Simulation summary

| Compound | Symmetry | Case | Functional | Median speed of heat-carrying phonons along the highest-κ direction [km s⁻¹] | τ_median of heat carriers along the axis of largest κ [ps] |
|---|---|---|---|---|---|
| orthorhombic dialuminum triselenide (Al2Se3) | Imm2 | for T = 600 K | r2SCAN+rVV10 | 1.8 | 7.9 |
| MnTa2S6 | C2/m | at 300 K | r2SCAN+rVV10 | 2.7 | 25 |